Simulation summary

We ran HSE on a tantalum dopant on a zirconium site complexed with an oxygen-site vacancy (Ta<sub>Zr</sub>–V<sub>O</sub>) in monoclinic ZrO<sub>2</sub> and found that its binding energy of the complex (Fermi level at the host's own trapped hole's level, positive = bound) is -0.32 eV, its binding energy of the complex (Fermi energy at mid-gap, positive = bound) is -0.32 eV and its binding energy of the complex (neutral pair from neutral constituents, positive = bound) is 0.55 eV.

When Mg on Al's site next to interstitial H in α-Al2O3 in R-3c is calculated with HSE, the binding energy of the complex (Mg<sub>Al</sub><sup>•</sup> + H<sub>i</sub><sup>•</sup> -> (Mg<sub>Al</sub>–H<sub>i</sub>)<sup>••</sup>, positive = bound) is 0.59 eV, the binding energy of the complex (Mg<sub>Al</sub>′ + H<sub>i</sub><sup>•</sup> -> (Mg<sub>Al</sub>–H<sub>i</sub>)<sup>×</sup>, positive = bound) is 0.75 eV and the binding energy of the complex (Mg<sub>Al</sub>′ + H<sub>i</sub>′ -> (Mg<sub>Al</sub>–H<sub>i</sub>)′′, positive = bound) is -0.33 eV.

When Y on Hf's site next to Y on Hf's site in HfO2 in Pca21 is calculated with HSE (remark: the host may rearrange around Y_Hf–Y_Hf(+2); the host may rearrange around Y_Hf(+1)), the binding energy of the complex (Y<sub>Hf</sub><sup>•</sup> + Y<sub>Hf</sub><sup>•</sup> -> (Y<sub>Hf</sub>–Y<sub>Hf</sub>)<sup>••</sup>, positive = bound) is 0.34 eV.

We ran PBE0 on a fluorine dopant on an oxygen site complexed with a silicon dopant on a hafnium site (F<sub>O</sub>–Si<sub>Hf</sub>) in ordered Hf<sub>0.5</sub>Zr<sub>0.5</sub>O<sub>2</sub> in Pc (chemically ordered alloy) (remark: some electrons of F_O–Si_Hf(-2) may be the host's own; some electrons of Si_Hf(-2) may be the host's own) and found that its binding energy of the complex (F<sub>O</sub><sup>×</sup> + Si<sub>Hf</sub>′′ -> (F<sub>O</sub>–Si<sub>Hf</sub>)′′, positive = bound) is 0.82 eV.